First-principles data

Calculations on amorphous Si–C–O (68 at.% Si, 22 at.% C and 10 at.% O, density 2.239 g/cm³) with r2SCAN+rVV10 (remark: a learned potential made the glass) yield a harmonic cV at 500 K of 0.925 kJ/(kg K) and a harmonic cV at 600 K of 0.964 kJ/(kg K). With evGW@r2SCAN, we obtain for C20H24N4O10 (space group P-1) (at 1.5 GPa) a calculated direct band gap of 4.997 eV. With GAM, we obtain for ordered Ga0.8Al0.2As0.6Sb0.4 (space group R3m) a V/N of 27.3 Å3/atom. With DFT (r2SCAN), we obtain for Rb3Fe2S4 (space group Pnma) an average spin moment per Fe atom including induced moments of 4.19 μ_B.